Simulation summary

crystal & symmetry & method & result \\
\hline
Te6ICl2 & Cm & r2SCAN+rVV10 & cell volume V (Z = 4) 1219 Å³ \\
Cd1 K1 Li1 Te2 & P3m1 & TM & volume of the conventional unit cell 154.9 Å³; number of atoms in the cell 5 \\
NiAl (nickel monoaluminide) & P2$_1$3 & MACE-MPA-0 (machine-learned potential) & volume of the conventional unit cell (8 atoms) 98.18 Å³ \\
Zr$_2$Si (dizirconium silicide) & I4/mcm & r²SCAN & volume of the unit cell 232.8 Å³; number of formula units Z 4 \\
ordered TlCl$_{0.5}$Br$_{0.5}$ & R$\bar{3}$m & vdW-DF-C09 & unit cell volume (hexagonal axes, 12 atoms) 405.8 Å³ \\
Ge1 Mo1 & P2$_1$3 & PBEsol & unit-cell volume 120.8 Å³; number of formula units Z 4 \\
Fe4 Sc1 Si2 & Pnnm & r²SCAN & volume of the unit cell (Z = 2) 184.5 Å³ \\
At1 Cd2 P1 & I$\bar{4}$2d & r²SCAN & unit cell volume 532.9 Å³; number of atoms in the cell 16 \\
Ir3 Ru4 & Imm2 & r²SCAN & cell volume V 193.4 Å³; number of formula units Z 2 \\
Ru11Rh & Amm2 & PBEsol & unit cell volume (24 atoms) 319.9 Å³; volume per atom 13.33 Å³ \\
wurtzite zinc selenide & - & PBEsol & cell volume 89.45 Å³; number of formula units Z 2 \\
Mo3 Se1 Te7 W1 & Pm & PBE+D3(BJ) & unit cell volume 283.7 Å³; number of formula units Z 1 \\
As1 Cd1 P1 Sn1 & R3m & PET-OMAD-S (machine-learned potential) & unit cell volume (hexagonal axes, Z = 3) 321.1 Å³; volume per atom 26.76 Å³ \\
Al1 Ga5 Pt6 & P$\bar{6}$2m & r²SCAN & conventional cell volume 202.0 Å³; number of atoms in the cell 12 \\
As1 B3 Bi1 Sb1 & P3m1 & PBE & unit cell volume (Z = 1) 106.3 Å³ \\
P$_4$Se$_3$ (tetraphosphorus triselenide) & P2$_1$/m & r2SCAN+rVV10 & cell volume 373.2 Å³; number of formula units Z 2 \\
Na3 Pt1 Pu3 S8 & R$\bar{3}$m & r²SCAN & cell volume V (hexagonal axes, Z = 3) 1085 Å³ \\
Li3 O3 Sc1 & P$\bar{3}$1m & r²SCAN & volume of the unit cell (14 atoms) 133.3 Å³ \\
MnSi & Pm-3m & optB88-vdW & unit cell volume 22.31 Å³; number of formula units Z 1; volume per atom 11.15 Å³ \\
Pb2SnNbO6 & R3m & PBEsol & unit cell volume (hexagonal axes) 426.8 Å³; number of atoms in the cell 30 \\
TiTa & Cmmm & PET-OMAD-S (machine-learned potential) & unit cell volume 67.93 Å³; number of atoms in the cell 4 \\
As1 Ba1 H1 Mg1 & P4/nmm & HSE06 & conventional cell volume (Z = 2) 184.4 Å³ \\
NiSi & Pmmn & r²SCAN & conventional cell volume 45.22 Å³; number of formula units Z 2 \\
Cd1 Pd6 Pt3 Tl2 & C2/m & HSE12s & unit cell volume (Z = 2) 391.4 Å³ \\